## anti-CdI2-type Ti2O (P-3m1)
DFT (r2SCAN) results
zero-point lattice expansion ΔV/V: 0.66 % of volume
mean atomic volume Vat (T = 300 K): 12.23 Å³/atom
crystal density (300 K): 5.06 g/cm^3
bulk modulus K0 in the static approximation: 197 GPa
bulk modulus (0 K): 192 GPa
bulk modulus (300 K): 190 GPa
experiment: density 5 g/cm³ (hexagonal, X-ray density)

## A15 Nb3Te
DFT (r2SCAN) results
zero-point lattice expansion ΔV/V: 0.32 % of volume
mean atomic volume Vat (T = 300 K): 18.44 Å³/atom
crystal density (300 K): 9.15 g/cm^3
bulk modulus K0 in the static approximation: 175 GPa
bulk modulus (0 K): 173 GPa
bulk modulus (300 K): 170 GPa